formula & symmetry & system & expt. & functional & result \\
\hline
Ta2MnB4 & Immm & double counting: fixed, bands: r2scan, kelvin: 600 & - & r²SCAN+DMFT at 600 K with a fixed double counting, paramagnetic & DMFT spectral gap in the paramagnetic state 0.0 eV; DMFT instantaneous local magnetic moment 2.53 Bohr magnetons \\
Mn2NbAl & Fm-3m, no. 225 & double counting: fixed, bands: r2scan, kelvin: 600 & - & r²SCAN+DMFT at 600 K with a fixed double counting, paramagnetic & DMFT spectral gap in the paramagnetic state 0.0 eV; largest long-time local moment (z component, paramagnetic DMFT) 1.19 Bohr magnetons; maximum root-mean-square z component of the instantaneous local moment in DMFT 2.26 Bohr magnetons \\
Th3NiSi2 & Pnma, no. 62 & - & - & PBEsol+DMFT at 600 K with a fixed double counting, paramagnetic & DMFT spectral gap in the paramagnetic state 0.0 eV; effective mass enhancement from dynamical mean-field theory 1.03; Sommerfeld parameter γ per f.u. in dynamical mean-field theory (DMFT) 11.3 mJ/(mol K²); maximum root-mean-square z component of the instantaneous local moment in DMFT 1.05 Bohr magnetons; largest long-time local moment (z component, paramagnetic DMFT) 0.04 Bohr magnetons \\
Ni3AuS4 & R-3m, no. 166 & double counting: fixed, bands: pbesol, kelvin: 600 & - & PBEsol+DMFT at 600 K with a fixed double counting, paramagnetic & DMFT spectral gap in the paramagnetic state 0.0 eV; effective mass enhancement from dynamical mean-field theory 1.52; Sommerfeld parameter γ per f.u. in dynamical mean-field theory (DMFT) 21.8 mJ/(mol K²); largest long-time local moment (z component, paramagnetic DMFT) 0.31 Bohr magnetons; maximum root-mean-square z component of the instantaneous local moment in DMFT 1.14 Bohr magnetons \\
NaSr3RuO6 & R-3c, no. 167 & double counting: following, bands: r2scan, kelvin: 600 & - & r²SCAN+DMFT at 600 K, paramagnetic & DMFT spectral gap in the paramagnetic state 1.4 eV; largest long-time local moment (z component, paramagnetic DMFT) 2.37 Bohr magnetons; maximum root-mean-square z component of the instantaneous local moment in DMFT 2.68 Bohr magnetons \\
Co21Sn2B6 & Fm-3m, no. 225 & double counting: fixed, bands: pbesol, kelvin: 600 & - & PBEsol+DMFT at 600 K with a fixed double counting, paramagnetic & DMFT spectral gap in the paramagnetic state 0.0 eV; effective mass enhancement from dynamical mean-field theory 1.79; Sommerfeld parameter γ per f.u. in dynamical mean-field theory (DMFT) 267.6 mJ/(mol K²); largest long-time local moment (z component, paramagnetic DMFT) 0.74 Bohr magnetons; maximum root-mean-square z component of the instantaneous local moment in DMFT 1.65 Bohr magnetons \\
LiFe6Ge5 & R-3m, no. 166 & - & - & r²SCAN+DMFT at 600 K with a fixed double counting, paramagnetic & DMFT spectral gap in the paramagnetic state 0.0 eV; maximum root-mean-square z component of the instantaneous local moment in DMFT 2.13 Bohr magnetons; largest long-time local moment (z component, paramagnetic DMFT) 1.35 Bohr magnetons \\
Zr4CoPd4Sn4 & P-43m, no. 215 & double counting: fixed, bands: r2scan, kelvin: 600 & - & r²SCAN+DMFT at 600 K with a fixed double counting, paramagnetic & DMFT spectral gap in the paramagnetic state 0.0 eV; largest long-time local moment (z component, paramagnetic DMFT) 1.44 Bohr magnetons; maximum root-mean-square z component of the instantaneous local moment in DMFT 1.73 Bohr magnetons \\
Ti2Mn3Si & R-3m, no. 166 & double counting: fixed, bands: pbesol, kelvin: 300 & - & PBEsol+DMFT at 300 K with a fixed double counting, paramagnetic & DMFT spectral gap in the paramagnetic state 0.0 eV; effective mass enhancement from dynamical mean-field theory 1.89; Sommerfeld parameter γ per f.u. in dynamical mean-field theory (DMFT) 28.1 mJ/(mol K²); largest long-time local moment (z component, paramagnetic DMFT) 0.51 Bohr magnetons; maximum root-mean-square z component of the instantaneous local moment in DMFT 2.16 Bohr magnetons \\
C15 HfW2 & Fd-3m & - & - & PBEsol+DMFT at 600 K with a fixed double counting, paramagnetic & DMFT spectral gap in the paramagnetic state 0.0 eV; effective mass enhancement from dynamical mean-field theory 1.05; Sommerfeld parameter γ per f.u. in dynamical mean-field theory (DMFT) 3.0 mJ/(mol K²); DMFT instantaneous local magnetic moment 1.726 Bohr magnetons; long-time μ_loc (DMFT) 0.00 Bohr magnetons \\
CrCoSi & Pnma, no. 62 & double counting: fixed, bands: pbesol, kelvin: 600 & - & PBEsol+DMFT at 600 K with a fixed double counting, paramagnetic & DMFT spectral gap in the paramagnetic state 0.0 eV; long-time μ_loc (DMFT) 2.39 Bohr magnetons; DMFT instantaneous local magnetic moment 2.97 Bohr magnetons \\
B20 MnSi & P213 & double counting: fixed, kelvin: 600 & MnSi (P213): band gap = 0 eV (a metal, no gap) & r²SCAN+DMFT at 600 K with a fixed double counting, paramagnetic & DMFT spectral gap in the paramagnetic state 0.0 eV \\
LuNi3H & Pm-3m, no. 221 & double counting: fixed, bands: r2scan, kelvin: 600 & - & r²SCAN+DMFT at 600 K with a fixed double counting, paramagnetic & DMFT spectral gap in the paramagnetic state 0.0 eV; effective mass enhancement from dynamical mean-field theory 1.13; Sommerfeld parameter γ per f.u. in dynamical mean-field theory (DMFT) 4.2 mJ/(mol K²); largest long-time local moment (z component, paramagnetic DMFT) 0.02 Bohr magnetons; maximum root-mean-square z component of the instantaneous local moment in DMFT 0.96 Bohr magnetons \\
CaFeAs2 & P21/m, no. 11 & double counting: fixed, kelvin: 600 & - & PBEsol+DMFT at 600 K with a fixed double counting, paramagnetic & DMFT spectral gap in the paramagnetic state 0.0 eV; effective mass enhancement from dynamical mean-field theory 1.60; Sommerfeld parameter γ per f.u. in dynamical mean-field theory (DMFT) 8.3 mJ/(mol K²); largest long-time local moment (z component, paramagnetic DMFT) 0.60 Bohr magnetons; maximum root-mean-square z component of the instantaneous local moment in DMFT 1.87 Bohr magnetons \\
ZnCr4N5 & I4/m, no. 87 & double counting: following, bands: r2scan, kelvin: 600 & - & r²SCAN+DMFT at 600 K, paramagnetic & DMFT spectral gap in the paramagnetic state 0.0 eV; long-time μ_loc (DMFT) 2.48 Bohr magnetons; DMFT instantaneous local magnetic moment 2.8 Bohr magnetons \\
orthorhombic TiNiSi & - & - & - & r²SCAN+DMFT at 600 K with a fixed double counting, paramagnetic & DMFT spectral gap in the paramagnetic state 0.0 eV; maximum root-mean-square z component of the instantaneous local moment in DMFT 1.60 Bohr magnetons; largest long-time local moment (z component, paramagnetic DMFT) 0.10 Bohr magnetons \\
ScCoAl & Cmcm, no. 63 & double counting: fixed, bands: pbesol, kelvin: 600 & - & PBEsol+DMFT at 600 K with a fixed double counting, paramagnetic & DMFT spectral gap in the paramagnetic state 0.0 eV; effective mass enhancement from dynamical mean-field theory 1.36; Sommerfeld parameter γ per f.u. in dynamical mean-field theory (DMFT) 9.8 mJ/(mol K²); largest long-time local moment (z component, paramagnetic DMFT) 0.33 Bohr magnetons; maximum root-mean-square z component of the instantaneous local moment in DMFT 1.46 Bohr magnetons \\
BaFeNiP2 & I-4m2, no. 119 & double counting: fixed, bands: pbesol, kelvin: 600 & - & PBEsol+DMFT at 600 K with a fixed double counting, paramagnetic & DMFT spectral gap in the paramagnetic state 0.0 eV; effective mass enhancement from dynamical mean-field theory 1.86; Sommerfeld parameter γ per f.u. in dynamical mean-field theory (DMFT) 22.6 mJ/(mol K²); largest long-time local moment (z component, paramagnetic DMFT) 0.91 Bohr magnetons; maximum root-mean-square z component of the instantaneous local moment in DMFT 1.94 Bohr magnetons \\